Simulation summary

Compound, Space group, Method, Remark, Result
Cs(O2)2Cl, I4/mmm, DFT-r2SCAN, -, unit cell volume 305.5 Å³; number of formula units Z 2
intermetallic TiRuBeSn, F-43m, DFT-r2SCAN, -, cell volume 234.7 Å³; number of atoms in the cell 16
intermetallic Ca9In4, I4/m, DFT-r2SCAN, -, unit cell volume 859.6 Å³; number of atoms in the cell 26; volume per atom 33.06 Å³
gadolinium lutetium sulfide GdLu3S6, P2_1/m, DFT-r2SCAN, -, cell volume (Z = 2) 444.0 Å³
α-quartz SiO2, P3_121, DFT-PBEsol, -, volume of the conventional unit cell 116.1 Å³; number of formula units Z 3; volume per atom 12.90 Å³
uranium iron silicide UFe2Si2, I4/mmm, TM, doubtful, volume of the conventional unit cell (10 atoms) 141.3 Å³
brookite TiO2, -, MACE-MPA-0+D3(BJ) (machine-learned potential), -, unit cell volume 260.8 Å³; number of atoms in the cell 24; volume per atom 10.86 Å³
La5Si2O12, C2/m, DFT-PBEsol, -, volume of the unit cell 534.9 Å³; number of formula units Z 2
intermetallic TiCo4Pt, F-43m, DFT-r2SCAN, -, unit-cell volume (Z = 4) 296.2 Å³
intermetallic Pd2Pt8Zn, C2/m, DFT-r2SCAN, -, volume of the conventional unit cell (22 atoms) 330.4 Å³; volume per atom 15.02 Å³
Li2Sc2SiGe3O12, P1, rigid-ion Morse (force field), -, volume of the unit cell 240.5 Å³; number of formula units Z 1; volume per atom 12.03 Å³
iridium cobalt germanide IrCoGe2, P2_1, DFT-PBE, -, conventional cell volume 113.1 Å³; number of atoms in the cell 8
NdMoO4Br, P-1, DFT-HSE06, -, volume of the unit cell 537.0 Å³; number of formula units Z 4
Ca2AsI, R-3m, r2SCAN+rVV10, -, cell volume V (hexagonal axes) 365.2 Å³; number of formula units Z 3
Cs3Ga7Ge6As4, F-43m, r2SCAN+rVV10, -, volume of the conventional unit cell 3848 Å³; number of atoms in the cell 160
potassium molybdenum chloride K3Mo2Cl9, P6_3/mmc, MACE-MPA-0+D3(BJ) (machine-learned potential), -, unit cell volume 727.0 Å³; number of atoms in the cell 28
NaHf5Te10, P-1, r2SCAN+rVV10, -, volume of the unit cell (16 atoms) 504.2 Å³
AuGaSTe, Cc, DFT-HSE06, -, unit-cell volume (Z = 4) 430.6 Å³; volume per atom 26.92 Å³
potassium zinc selenide K2ZnSe2, Ibam, DFT-r2SCAN, -, unit cell volume (Z = 4) 588.2 Å³
HfTa3O8, Pmmm, DFT-PBEsol, -, cell volume 142.7 Å³; number of atoms in the cell 12
intermetallic Mn6FeCoNi4, I4/mmm, PET-OMat-S (machine-learned potential), -, unit cell volume 290.8 Å³; number of formula units Z 2; volume per atom 12.12 Å³
intermetallic TaNiGa, F-43m, DFT-r2SCAN, -, unit cell volume (Z = 4) 185.0 Å³; volume per atom 15.42 Å³
CaTiGeO5, C2/c, DFT-r2SCAN, -, unit cell volume (32 atoms) 386.9 Å³
indium gallium aluminum nitride InGa2Al3N6, P3m1, DFT-r2SCAN, -, unit cell volume (12 atoms) 138.5 Å³
sellaite (MgF2), -, DFT-r2SCAN, -, unit cell volume 64.36 Å³; number of atoms in the cell 6
CoSi2Bi, P4/nmm, r2SCAN+rVV10, -, conventional cell volume 142.8 Å³; number of atoms in the cell 8; volume per atom 17.85 Å³
palladium silicide PdSi, P4/nmm, DFT-r2SCAN, -, unit cell volume 56.84 Å³; number of atoms in the cell 4
Ni2PAs, P-6m2, DFT (LDA), -, unit-cell volume 50.62 Å³; number of formula units Z 1; volume per atom 12.65 Å³
CaLaCuGa, F-43m, PET-MAD-S 1.6 (machine-learned potential), -, conventional cell volume 389.2 Å³; number of atoms in the cell 16; volume per atom 24.32 Å³
C8H14O6Se2, P-1, rVV10, -, unit cell volume 278.3 Å³; number of atoms in the cell 30
B2 NiAl, Pm-3m, DFT-PBEsol, -, conventional cell volume 23.45 Å³; number of atoms in the cell 2
intermetallic V3Mo, Fm-3m, SevenNet-0 (machine-learned potential), -, unit cell volume (Z = 4) 224.4 Å³